Formula, Theory, Result
P3121 AlPO4(0001) on P63/mmc WSe2(0001), r²SCAN+rVV10, work per unit area to separate the interface into two free surfaces 0.300 J/m2; shortest nearest-neighbor distance across the interface 2.81 Å; interfacial dipole shift 0.769 eV
BaAgSb (10-10)/KBr (100) junction, r²SCAN+rVV10, work per unit area to separate the interface into two free surfaces 0.359 J/m2; shortest nearest-neighbor distance across the interface 2.67 Å; interfacial dipole shift 1.84 eV
Fddd TiSi2(001) on Pm-3m LaZn(111), r²SCAN+rVV10, work per unit area to separate the interface into two free surfaces 2.26 J/m2; shortest nearest-neighbor distance across the interface 2.41 Å; V_CPD 0.499 eV
NaCl (100)/InSb (110) junction, r²SCAN+rVV10, work per unit area to separate the interface into two free surfaces 0.165 J/m2; shortest nearest-neighbor distance across the interface 3.33 Å; interfacial dipole shift -0.0448 eV
c-BN (110)/HfS₂ (0001) junction, r²SCAN+rVV10, work per unit area to separate the interface into two free surfaces 0.30 J/m2; shortest nearest-neighbor distance across the interface 3.22 Å; interfacial dipole shift -0.07 eV
InVO₄ (010)/CaF₂ (111) junction, r²SCAN+rVV10, work per unit area to separate the interface into two free surfaces 0.68 J/m2; shortest nearest-neighbor distance across the interface 2.06 Å; interfacial dipole shift 1.54 eV
Cu₂SiSe₃ (010)/RbCaF₃ (110) junction, r²SCAN+rVV10, work per unit area to separate the interface into two free surfaces 0.83 J/m2; shortest nearest-neighbor distance across the interface 1.64 Å; interfacial dipole shift 1.16 eV
F-43m AlP(110) on F-43m AgI(110), r²SCAN+rVV10, work per unit area to separate the interface into two free surfaces 0.482 J/m2; shortest nearest-neighbor distance across the interface 2.49 Å; interfacial dipole shift 0.0941 eV